Computed values

OsIr7Al8 (space group Pm-3m), spin-orbit: if heavy by the bands' velocities (r²SCAN, with PBEsol's spin-orbit correction) => r²SCAN intraband plasma frequency with spin-orbit coupling correction, if any 4.33 eV
Sc4HfN5 (space group I4/m), spin-orbit: if heavy by the bands' velocities (r²SCAN, with PBEsol's spin-orbit correction) => r²SCAN intraband plasma frequency with spin-orbit coupling correction, if any 4.58 eV